Computed values

Task: estimate the r²SCAN result for NbW in P4/nmm, tetragonal.
Answer: unit cell volume (8 atoms) 134.2 Å³

Task: estimate the MEAM (force field) result for Co5Cr in Cm, monoclinic.
Answer: unit cell volume 133.1 Å³ and number of atoms in the cell 12

Task: estimate the GGA-PBEsol result for Co2GeSi in P21, monoclinic.
Answer: unit cell volume 89.85 Å³ and number of formula units Z 2

Q: What does PET-MAD-S 1.6 (machine-learned potential) give for BrCu2I in P-4m2, tetragonal?
A: The unit cell volume (4 atoms) is 99.55 Å³.

Task: estimate the r²SCAN+D3(BJ) result for HfSe4Zr in P2/c, monoclinic.
Answer: unit cell volume 303.7 Å³ and number of formula units Z 2

Task: estimate the TPSS result for XA-type AlFe2Ni.
Answer: unit cell volume 184.1 Å³, number of atoms in the cell 16 and volume per atom 11.51 Å³

Q: What does GGA-PBEsol give for Ag2MgS4Si in I-42m, tetragonal?
A: The unit cell volume (Z = 2) is 337.4 Å³ and the volume per atom is 21.09 Å³.

Q: What does GGA-PBE give for AuHf in P4/nmm, tetragonal?
A: The unit cell volume (Z = 2) is 78.64 Å³ and the volume per atom is 19.66 Å³.

Q: What does GGA-PBE give for GdO4Pa in R-3m, rhombohedral?
A: The unit cell volume (hexagonal axes) is 242.1 Å³ and the number of formula units Z is 3.

Task: estimate the r²SCAN+rVV10 result for PdIBr in I41.
Answer: unit cell volume (Z = 8) 711.8 Å³ and volume per atom 29.66 Å³

Task: estimate the PET-OMAD-S (machine-learned potential) result for Al2PSb in R3m, rhombohedral.
Answer: unit cell volume (hexagonal axes, 12 atoms) 293.7 Å³

Task: estimate the r²SCAN result for TcNi7 in Fm-3m.
Answer: unit cell volume 356.5 Å³ and number of atoms in the cell 32

Task: estimate the r²SCAN result for CaF2-type platinum dialuminide.
Answer: unit cell volume 205.5 Å³ and number of atoms in the cell 12

Task: estimate the r²SCAN result for NdO6Sc2Y in P42/nmc, tetragonal.
Answer: unit cell volume (40 atoms) 509.6 Å³

Task: estimate the PBE+U result for NaNiO4Zr in Imma, orthorhombic.
Answer: unit cell volume 361.2 Å³ and number of formula units Z 4

Task: estimate the r²SCAN result for Fe3RhZr2 in P63/mmc, hexagonal.
Answer: unit cell volume (12 atoms) 182.8 Å³ and volume per atom 15.23 Å³

Task: estimate the LDA result for AgAuCaGeTe4 in I-4.
Answer: unit cell volume (16 atoms) 507.6 Å³

Task: estimate the r²SCANh result for B2 RuZr in Pm-3m, cubic.
Answer: unit cell volume 34.48 Å³ and number of atoms in the cell 2

Q: What does GGA-PBEsol give for Cd3MgO4 in P-4m2, tetragonal?
A: The unit cell volume is 120.7 Å³ and the number of atoms in the cell is 8.

Q: What does r²SCAN give for GePtSi3V3 in P4mm, tetragonal?
A: The unit cell volume (Z = 1) is 107.2 Å³.

Task: estimate the r²SCAN result for Ge2Ni3S2 in R-3m, rhombohedral.
Answer: unit cell volume (hexagonal axes) 304.7 Å³ and number of atoms in the cell 21

Task: estimate the r²SCAN result for Co2InTi in Fm-3m, cubic (remark: doubtful).
Answer: unit cell volume (Z = 4) 221.6 Å³

Q: What does r²SCAN give for Ca2Mn2N3H in Cmcm?
A: The unit cell volume is 386.6 Å³ and the number of formula units Z is 4.

Q: What does HISS give for BaGe2PtSn in I4mm, tetragonal?
A: The unit cell volume (10 atoms) is 230.5 Å³.